Calculated properties

Pt$_{3}$AgP [C2/m]
functional: DFT-r2SCAN
L*: 76
CIE a*: 0.00
CIELAB yellow-blue coordinate b*: 6
colour coordinate C* (CIELAB): 6

Ta$_{10}$VMo [C2/m]
functional: PET-OMat-S (machine-learned potential)
formation energy per atom: -0.01 eV/atom